Formula  Symmetry  Theory  Result
TiZnGa2  P4/mmm  r2SCAN  cell volume (4 atoms) 59.38 Å³
Os2TaAl  Fm-3m  r2SCAN  cell volume 237.0 Å³; number of atoms in the cell 16
CsOsF6 (caesium hexafluoroosmate(V))  R-3m  TM  cell volume (hexagonal axes, 24 atoms) 422.8 Å³; volume per atom 17.62 Å³
L21 Ni2TaAl  -  r2SCAN  cell volume 209.1 Å³; number of formula units Z 4